Amm2 BaTiO3(010)/P2_1/c LaTaO4(100) heterojunction
functional: r2SCAN+rVV10 with HSE06 band edges
valence band offset of BaTiO3 with respect to LaTaO4: 0.22 eV
conduction band offset of BaTiO3 with respect to LaTaO4: -1.27 eV

Pnma YAlO3(100)/C2/c LiTa3O8(110) heterojunction
functional: r2SCAN+rVV10 with HSE06 band edges
valence band offset of YAlO3 with respect to LiTa3O8: 0.71 eV
conduction band offset of YAlO3 with respect to LiTa3O8: 3.16 eV

P6_3/mmc InGaO3(11-20)/C2/m Al2O3(100) heterojunction
functional: r2SCAN+rVV10 with HSE06 band edges
valence band offset of InGaO3 with respect to Al2O3: -0.264 eV
conduction band offset of InGaO3 with respect to Al2O3: -3.60 eV

P-3m1 TiS2(0001)/P-6c2 BaTiSi3O9(0001) heterojunction
functional: r2SCAN+rVV10 with HSE06 band edges
valence band offset of TiS2 with respect to BaTiSi3O9: 3.54 eV
conduction band offset of TiS2 with respect to BaTiSi3O9: -0.91 eV

P3121 AlPO4(10-10) on C2/c Nb2O5(100)
functional: r2SCAN+rVV10 with HSE06 band edges
valence band offset of AlPO4 with respect to Nb2O5: -3.06 eV
conduction band offset of AlPO4 with respect to Nb2O5: 0.674 eV

C2/c Y2SiO5(10-1) on R-3m BaSiF6(11-20)
functional: r2SCAN+rVV10 with HSE06 band edges
valence band offset of Y2SiO5 with respect to BaSiF6: 2.53 eV
conduction band offset of Y2SiO5 with respect to BaSiF6: -1.23 eV

Cmcm CaPtO3(010)/P-3m1 SnS2(0001) heterojunction
functional: r2SCAN+rVV10 with HSE06 band edges
valence band offset of CaPtO3 with respect to SnS2: 0.800 eV
conduction band offset of CaPtO3 with respect to SnS2: 1.63 eV

R-3m MgAl2Se4(0001)/I4_1/amd TiO2(101) heterojunction
functional: r2SCAN+rVV10 with HSE06 band edges
valence band offset of MgAl2Se4 with respect to TiO2: 2.99 eV
conduction band offset of MgAl2Se4 with respect to TiO2: 1.36 eV

F-43m InP(110)/F-43m BeTe(110) heterojunction
functional: r2SCAN+rVV10 with HSE06 band edges
valence band offset of InP with respect to BeTe: -0.114 eV
conduction band offset of InP with respect to BeTe: -1.12 eV

Cmce Ta3I7(110) on I41/amd NbBO4(100)
functional: r2SCAN+rVV10 with HSE06 band edges
valence band offset of Ta3I7 with respect to NbBO4: 2.61 eV
conduction band offset of Ta3I7 with respect to NbBO4: -0.45 eV

I-42d CuInSe2(110)/Cmc2_1 BaZnF4(010) heterojunction
functional: r2SCAN+rVV10 with HSE06 band edges
valence band offset of CuInSe2 with respect to BaZnF4: 4.50 eV
conduction band offset of CuInSe2 with respect to BaZnF4: -1.92 eV

Pnma GdAlO3(100)/P-3m1 Hf2N2S(01-11) heterojunction, fit 2
functional: r2SCAN+rVV10 with HSE06 band edges
remark: 4f levels left out
valence band offset of GdAlO3 with respect to Hf2N2S: -3.23 eV
conduction band offset of GdAlO3 with respect to Hf2N2S: 1.86 eV

Fm-3m NaI(100)/P2_12_12_1 Ag2GeO3(001) heterojunction
functional: r2SCAN+rVV10 with HSE06 band edges
valence band offset of NaI with respect to Ag2GeO3: -0.726 eV
conduction band offset of NaI with respect to Ag2GeO3: 2.50 eV

R-3c Ga2O3(01-12)/P2_1/c La2SiO5(100) heterojunction
functional: r2SCAN+rVV10 with HSE06 band edges
valence band offset of Ga2O3 with respect to La2SiO5: 0.33 eV
conduction band offset of Ga2O3 with respect to La2SiO5: -1.28 eV

I-42d MgSiAs2(110)/I-42d AgAlSe2(110) heterojunction
functional: r2SCAN+rVV10 with dielectric-dependent hybrid r2SCAN band edges
remark: not checked against measurements
valence band offset of MgSiAs2 with respect to AgAlSe2: 0.74 eV
conduction band offset of MgSiAs2 with respect to AgAlSe2: -0.07 eV

R-3m KNdS2(0001)/P2_1/m V2O5(001) heterojunction
functional: r2SCAN+rVV10 with HSE06 band edges
remark: 4f levels left out
valence band offset of KNdS2 with respect to V2O5: 2.18 eV
conduction band offset of KNdS2 with respect to V2O5: 2.41 eV

I-43d Sc4C3(110)/I-42d CuGaS2(110) heterojunction
functional: r2SCAN+rVV10 with HSE06 band edges
valence band offset of Sc4C3 with respect to CuGaS2: 0.672 eV
conduction band offset of Sc4C3 with respect to CuGaS2: -0.542 eV

P-31m SrSb2O6(10-12) on P42/nmc ZrO2(100)
functional: r2SCAN+rVV10 with HSE06 band edges
valence band offset of SrSb2O6 with respect to ZrO2: -0.710 eV
conduction band offset of SrSb2O6 with respect to ZrO2: -1.55 eV

Pm-3m SrTiO3(100)/R-3m Al4C3(0001) heterojunction
functional: r2SCAN+rVV10 with HSE06 band edges
valence band offset of SrTiO3 with respect to Al4C3: -2.39 eV
conduction band offset of SrTiO3 with respect to Al4C3: -1.20 eV

I-42d MgGeAs2(100) on P-4m2 AlGaAs2(001) [zincblende (100)], fit 3
functional: r2SCAN+rVV10
remark: not checked against measurements
valence band offset of MgGeAs2 with respect to AlGaAs2: -0.06 eV
conduction band offset of MgGeAs2 with respect to AlGaAs2: -0.21 eV

R-3c TeO3(11-20)/I4/mmm Ba4Sb2O(001) heterojunction
functional: r2SCAN+rVV10 with HSE06 band edges
valence band offset of TeO3 with respect to Ba4Sb2O: -3.64 eV
conduction band offset of TeO3 with respect to Ba4Sb2O: -1.45 eV

P-3m1 MgI2(0001)/Fm-3m Rb2SnCl6(111) heterojunction
functional: r2SCAN+rVV10 with HSE06 band edges
valence band offset of MgI2 with respect to Rb2SnCl6: 1.28 eV
conduction band offset of MgI2 with respect to Rb2SnCl6: 1.64 eV

Pbam PbZrO3(001)/I4_1/a BaWO4(001) heterojunction
functional: r2SCAN+rVV10 with HSE06 band edges
valence band offset of PbZrO3 with respect to BaWO4: 2.28 eV
conduction band offset of PbZrO3 with respect to BaWO4: -0.401 eV

P-3m1 HfS2(0001) on Pmn21 Cu2MgSiS4(010)
functional: r2SCAN+rVV10 with HSE06 band edges
valence band offset of HfS2 with respect to Cu2MgSiS4: -0.931 eV
conduction band offset of HfS2 with respect to Cu2MgSiS4: -2.19 eV